Formula  Space group  Case  Functional  ⟨δ⟩ relative to Ru metal [mm/s]
Ta$_{4}$NbRu$_{3}$  P4/mmm  99Ru Mössbauer effect  r²SCAN  -0.02